BaBiO₂Cl (space group Cmcm, #63), at 600 K; r2SCAN meta-GGA; median mean free path (MFP) of heat-conducting phonons: 9.0 nm; median speed of heat-carrying phonons: 1.8 km s⁻¹; median τ_ph (heat carriers): 5.7 ps
LaCr₂C₂ (space group Fddd, #70); r2SCAN meta-GGA (remark: With all its spins parallel, the crystal lies 33 meV per spin above this order in r2SCAN, which is far more than in the model. So its spins don't follow the model, and none of these values can be relied on); average chromium spin moment with its induced spin polarisation included: 1.94 μ_B
scheelite-type yttrium orthovanadate, Y(V); HSE06 hybrid DFT; (2+/0) level relative to the valence band maximum: 1.42 eV; (2+/0) level's depth below the conduction band minimum: 2.98 eV; acceptor ionization energy (0/1-): 1.43 eV; (0/1-) level's depth below the conduction band minimum: 2.97 eV; (1-/2-) level relative to the valence band maximum: 1.65 eV; (1-/2-) level's depth below the conduction band minimum: 2.74 eV
SrAuF₆ (space group P1̄, #2); r2SCAN meta-GGA; calculated min. direct gap: 1.25 eV; calculated E_g^SOC: 1.15 eV
CaSbO₂Cl (space group P2₁/m, #11), -1% biaxial strain in the (001) plane; HSE06 hybrid DFT; calculated E_g: 4.4 eV
Rb5CuAs2 (space group P63/mmc); r2SCAN+rVV10 shifted to the HSE06 gap; refractive index at 589 nm (E ⊥ c): 2.74; refractive index at 589 nm for light polarized along c: 4.02
BeGeAsP (space group Cc), holes; r2SCAN + spin-orbit coupling (remark: The undoped crystal's own electrons and holes change the coefficient by 10 μV/K or more up to 10¹⁸ per cm³ at 900 K, and the second set's often at heavier doping and lower temperature too. Those values hang on the gap, and on giving electrons and holes the same relaxation time. r2SCAN usually makes a gap too narrow. HSE06 gives these bands a gap of 1.33 eV); Seebeck coefficient at 900 K and a carrier concentration of 1e+18 cm⁻³: 579 uV/K; Seebeck coefficient at 900 K and a carrier concentration of 1e+19 cm⁻³: 432 uV/K; Seebeck coefficient at 900 K and a carrier concentration of 1e+20 cm⁻³: 248 uV/K; Seebeck coefficient at 900 K and a carrier concentration of 1e+21 cm⁻³: 103 uV/K
Cs2S5 (space group C2/m); PET-OMAD-S (machine-learned potential); Voigt–Reuss–Hill shear modulus: 9.55 GPa; E_VRH: 24.52 GPa; Poisson's ratio (Voigt–Reuss–Hill average): 0.284; longitudinal wave speed c_L in a polycrystal: 3.012 km s⁻¹; transverse elastic wave velocity in the polycrystal: 1.655 km s⁻¹; elastic Debye temperature θ_D: 178.8 K
MgCd2S3 (space group Immm), +3% shear strain between [010] and [001]; r2SCAN meta-GGA; calculated E_g: 1.2 eV
SrAu2S2 (space group I41/amd); r2SCAN+rVV10; energy above the convex hull: 6 meV per atom; atomisation energy per atom: 4.17 eV atom⁻¹; calculated density: 7.64 g/cc; energy of formation including the spin-orbit interaction: -1.009 eV atom⁻¹
BaSi₂TeO₈ (space group C2/m, #12); r2SCAN meta-GGA; Te-site V_zz: 4.61 ×10²¹ V/m²; quadrupole asymmetry parameter for tellurium: 0.46
Ag₆Se₂ClF (space group R3, #146); r2SCAN meta-GGA; n(F 2p) per atom summed over filled states: 5.7; normalized first moment of the occupied F 2p projected density of states about the VBM: -4.07 eV
Ti3Cu2In3 (space group P-62m), -0.8% biaxial strain in the (0001) plane; HSE06 hybrid DFT; magnetic moment: 0.1 μ_B/atom
Mn₂CdHgS₃Se (space group Pm, #6); HSE06 hybrid DFT (remark: not the ground state); ΔE_f: -0.8 eV atom⁻¹
AgZnInTe₃ (space group Cm, #8), F(Te), site 2a at 0.49 0 0.25; r2SCAN+rVV10 with HSE06 band edges; no-phonon line energy for electron trapping by the defect in charge state 0: 0.73 eV; Franck–Condon shift for electron capture at charge 0: 0.91 eV; avg. phonon energy (e⁻ capture at q = 0): 18 meV; classical electron capture barrier ΔE_b (initial charge 0): 0.01 eV
Ti4NbNi (space group P4/mmm); r2SCAN meta-GGA; imaginary dielectric function ε_2 (interband only) at 3 eV: 16; imaginary dielectric function ε_2 (interband only) at 5 eV: 8.2
Ta₃Nb₂Fe₂ (space group I4/mmm, #139); r2SCAN meta-GGA; ΔE_f: 0.0 eV atom⁻¹
(0001)-oriented TmFe₄B surface (space group P6/mmm, #191), top layer TmFe₂, then 3 Fe; r2SCAN meta-GGA; work function φ: 4.5 eV
KMn₄(PO₄)₃ (space group Pnma, #62); r2SCAN+U; volume: 13 Å³/atom
CaMnO2 (space group R-3m); r2SCAN+U; average manganese spin moment with its induced spin polarisation included: 5 μ_B
Sr₂CuMnO₃S (space group P4/nmm, #129); r2SCAN meta-GGA; volume magnetization μ_0M: 0.40 T; degree of spin polarisation at the Fermi energy: 81 %
NbGeSe (space group P4/nmm); rVV10 (remark: doubtful: the cells may differ in a second way, such as a distortion that only some of them made, so their differences needn't come from the stated change); electronic DOS in a window of about ±0.4 eV centered on the Fermi energy: 0.552 states/eV per atom; largest normal-mode wavenumber at the simulation cell's Brillouin-zone center: 279.5 cm-1
Al2SeS2 (space group C2/m), at 300 K; r2SCAN+rVV10; median heat-carrier speed in the most thermally conductive direction: 2.5 km s⁻¹; median relaxation time of heat-carrying phonons along the highest-κ direction: 4.0 ps
Ti₂VAuC (space group P4/mmm, #123); r2SCAN meta-GGA (remark: metallic, and in good metals electrons carry most of the heat); bulk/shear modulus ratio: 1.61; longitudinal wave velocity: 6.32 km s⁻¹; shear wave velocity: 3.68 km s⁻¹; average sound velocity: 4.09 km s⁻¹; Debye temp.: 505 K; κ_L,min: 1.3 W/mK
Cs5CrCl8 (space group Cmmm); r2SCAN+U+rVV10; Cr-site V_zz: 1.13 ×10²¹ V/m²; quadrupole asymmetry parameter for chromium: 0.03; Cr quadrupolar coupling constant C_Q (absolute value): 4.11 MHz; highest ν_NQR(Cr): 2.06 MHz
L21 Co₂TiSn; PBEsol+DMFT at 600 K with a fixed double counting, paramagnetic; charge gap of the paramagnetic DMFT solution: 0.0 eV; DFT+DMFT mass enhancement factor: 2.06; γ per formula unit (DMFT): 26.1 mJ/(mol K²); maximum DMFT instantaneous local moment √⟨m_z²⟩: 1.59 μ_B; largest long-time local moment (z component, paramagnetic DMFT): 0.56 μ_B
La₂CoPtO₆ (space group P2₁/c, #14); r2SCAN+U; energy above the convex hull: 0.0 meV per atom; calculated density: 8.25 g/cc; energy of formation including the spin-orbit interaction: -2.484 eV atom⁻¹
Sn₄S₂OSe₃Te₂ (space group Pm, #6), +1.6% biaxial strain in the (001) plane; r2SCAN+rVV10; electronic DOS in a window of about ±0.4 eV centered on the Fermi energy: 0.190 states/eV per atom; strain energy E_s: 4.246 meV per atom; mean biaxial stress (tension positive): 1.746 GPa
PdVTe₄ (space group Cm, #8); r2SCAN+rVV10; shortest V–Te distance: 2.57 Å; shortest Pd–Te distance: 2.71 Å
RbTl₂In₃Br₆ (space group C2/m, #12); r2SCAN+rVV10; average atomic basin volume of rubidium from Bader analysis: 28.6 Å3; average atomic basin volume of thallium from Bader analysis: 33.2 Å3; average atomic basin volume of indium from Bader analysis: 32.1 Å3; average atomic basin volume of bromine from Bader analysis: 40.6 Å3
Mg₅Zr₇ (space group Cm, #8); r2SCAN meta-GGA; calculated E_g: 0.0 eV
Mn₄GaSe₈ (space group F4̄3m, #216); r2SCAN meta-GGA; G: 24.6 GPa; Young's modulus: 63.6 GPa; Poisson's ratio ν: 0.29; calculated density: 5.32 g/cc; bulk modulus under hydrostatic loading: 51.1 GPa; universal anisotropy: 0.63